First-principles data

* Fe5CoPt2 in I4/mmm: DFT (r2SCAN) heat of formation -0.2 eV atom⁻¹
* SrPd2SnSi in P4/nmm: DFT (r2SCAN) unscreened Drude plasma frequency ħω_p 4.77 eV, minimum unscreened ħω_p over polarizations 2.70 eV, first (lowest) plasmon energy 12.85 eV, localized surface plasmon resonance quality factor −ε_1/ε_2 at 633 nm 1.1, total solar absorptance of an opaque surface 33 %, T_lum (film thickness 10 nm) 41 %
* SrFeF5 in C2/c, no. 15: r2SCAN+U ⟨V_Bader⟩(Sr) 17.0 Å³, ⟨V_Bader⟩(Fe) 7.3 Å³, ⟨V_Bader⟩(F) 16.9 Å³
* Zr2CoPTe in P63/mmc, no. 194: DFT (r2SCAN) unscreened Drude plasma frequency ħω_p 2.33 eV, minimum unscreened ħω_p over polarizations 0.62 eV, first (lowest) plasmon energy 18.65 eV, total solar absorptance of an opaque surface 54 %, T_lum (film thickness 10 nm) 26 %, width of the hyperbolic frequency range 0.00 eV
* BaSeF in C2/m: r2SCAN+rVV10 square root of the a-axis mean-square displacement of F at 298 K 0.117 Å, u_rms(F) along b at 298 K 0.116 Å, u_rms,∥c(F, 298 K) 0.127 Å
* BaSrGa2 in P4/mmm: DFT (r2SCAN) barium electric field gradient (V_zz) -4.29 ×10²¹ V/m², EFG asymmetry (Ba) 0.00, magnitude of the Ba quadrupole coupling constant 24.5 MHz, highest-frequency Ba NQR line 12.2 MHz, strontium electric field gradient (V_zz) 3.76 ×10²¹ V/m², EFG asymmetry (Sr) 0.00
* L12 Pd3Sn in Pm-3m, no. 221: DFT (r2SCAN) tin electric field gradient (V_zz) 0.00 ×10²¹ V/m²
* Mg4Pt2GaAl in P-6m2: DFT (r2SCAN) density of states at the Fermi level 0.27 per eV per atom